## LaIrCuZn [R3m]
r2SCAN results
unscreened Drude plasma energy: 4.22 eV
lowest principal unscreened plasma frequency: 3.30 eV
lowest bulk plasmon energy: 12.41 eV
Q_LSP (−ε′/ε″) at 633 nm: 0.26
solar absorptance of an opaque sample: 41 %
daylight transmittance of a 10 nm film: 26 %